Li2HgBr4 in Ama2
functional: mBEEF
remark: doubtful: it includes the strain energy of another functional's geometry
E − E(I-42m ordering): 15.78 meV/atom